Computed values

ordered Ga₀.₅Al₀.₅O (R-3m, rhombohedral), uniaxial strain ∥ [1-100]: +2.4%, transverse dimensions constant by PET-MAD-S 1.6 (machine-learned potential) -> strain energy per atom 6.617 meV/atom, tension-positive uniaxial stress 8.236 GPa
Cs₂KAmCl₆ (Fm-3m, cubic) by r2SCAN+rVV10 -> volume 35.2 A^3/atom
a-Se-Ge-Te-P (30 at.% Ge, 18 at.% Te and 10 at.% P, balance Se) by r2SCAN+rVV10 (remark: a learned potential made the glass) -> mean Z*_Ge 2.28 e, mean Z*_P 0.40 e, mean Z*_Se -1.47 e, mean Z*_Te -0.55 e
IrO₂ (P-3m1, trigonal) by r²SCAN -> formation energy per atom -0.65 eV atom⁻¹ [lab value: IrO2 (P42/mnm): formation enthalpy = -242.7 kJ/mol, or -0.8385 eV/atom (298.15 K)]
AsTe (I4/mmm) by r2SCAN+rVV10 -> interband imaginary permittivity ε″ at 0.5 eV 97, interband imaginary permittivity ε″ at 0.75 eV 104, interband imaginary permittivity ε″ at 1 eV 47, interband imaginary permittivity ε″ at 1.25 eV 44, interband imaginary permittivity ε″ at 1.5 eV 30, interband imaginary permittivity ε″ at 2 eV 12
La₂Pd₆P₃ (P-62m, hexagonal) by r²SCAN -> La-5d N(EF) per eV per La atom 0.36, La-4f N(EF) per eV per La atom 0.049, Pd-4d N(EF) per eV per Pd atom 0.26, P-3p N(EF) per eV per P atom 0.37
ThOHCl (R-3m, rhombohedral), isolated sheet, 3-layer stack by rVV10 -> cleavage energy Ecl 0.30 J/m²
Co3(P2O7)2 (P-1) by r2SCAN+U -> volume 12.5 A^3/atom